| Compound | Space group | Case | Theory | Result |
|---|---|---|---|---|
| trigonal Hg₂ZnSTe₂ | P3m1, no. 156 | - | TPSSh | calculated energy of the lowest unoccupied state relative to the highest occupied state 0.141 eV |
| orthorhombic TeOF₂ | Pca2₁, no. 29 | substitutional N on the O site, 25% N doping | B3LYP | calculated energy of the lowest unoccupied state relative to the highest occupied state 2.170 eV; net spin magnetization integrated over the cell 1 Bohr magnetons; maximum local spin moment 0.616 Bohr magnetons |
| monoclinic FrAg₂CuSe₂ | C2/m, no. 12 | substitutional Pb on the Ag site, substituted fraction x = 1/8 | DD-r2SCANH | calculated energy of the lowest unoccupied state relative to the highest occupied state 1.408 eV; net spin magnetization integrated over the cell 1 Bohr magnetons; maximum local spin moment 0.243 Bohr magnetons |
| ilmenite CdSnO3 | R-3 | Fe substituting for Sn, 1 in 8 | DFT-HSE06 | calculated energy of the lowest unoccupied state relative to the highest occupied state 0.000 eV; net spin magnetization integrated over the cell 4 Bohr magnetons; maximum local spin moment 3.745 Bohr magnetons |